Sc2Zn3Ga4 (space group Cmce); r²SCAN; optical reflectivity R at 450 nm 58 %; optical reflectivity R at 550 nm 60 %; optical reflectivity R at 633 nm 62 %; optical reflectivity R at 650 nm 63 %
LaAl₈ (space group I4/mmm, tetragonal); r²SCAN; optical reflectivity R at 450 nm 78 %; optical reflectivity R at 550 nm 76 %; optical reflectivity R at 633 nm 78 %; optical reflectivity R at 650 nm 79 %
MoRhP (space group P6̄2m, hexagonal); r²SCAN; optical reflectivity R at 450 nm 49 %; optical reflectivity R at 550 nm 47 %; optical reflectivity R at 633 nm 58 %; optical reflectivity R at 650 nm 60 %
Ir₅Zn₂SiB₂ (space group P4/mbm, tetragonal); r²SCAN; optical reflectivity R at 450 nm 44 %; optical reflectivity R at 550 nm 48 %; optical reflectivity R at 633 nm 48 %; optical reflectivity R at 650 nm 47 %